DFT results

We ran DFT (r2SCAN) on MnAlF5 (manganese aluminum fluoride) (#71) and found that its lowest optical-branch frequency at the BZ center (negative for an imaginary mode) is 26.12 cm-1.
When Cu3NiS4 (I-42m) is calculated with DFT (r2SCAN), the modulus of elasticity in shear is 19.9 GPa, the modulus of elasticity in tension is 55.6 GPa, the Poisson's ratio (μ) is 0.40, the theoretical density is 4.59 g/cc, the bulk modulus is 88.5 GPa and the universal anisotropy factor AU is 0.88.
We ran DFT (r2SCAN) on FeB-type CuY (#62) and found that its stiffness coefficient c11 is 98.8 GPa, its stiffness coefficient c12 is 55.4 GPa, its stiffness coefficient c13 is 56.0 GPa, its stiffness coefficient c22 is 117 GPa, its stiffness coefficient c23 is 52.3 GPa and its stiffness coefficient c33 is 106 GPa.
We ran r2SCAN+rVV10 and r2SCAN on In2SiTe6 (#15) and found that its strongest IR peak position is 354 cm-1, its intensity of the strongest IR band is 366 km/mol, its total infrared absorption intensity is 1691 km/mol and its ωLO,max is 375 cm-1.